First-principles data

1. Ca4Ir2PdPtN4 (Fmmm): DFT (r2SCAN) conventional cell volume 806.1 Å³, number of atoms in the cell 48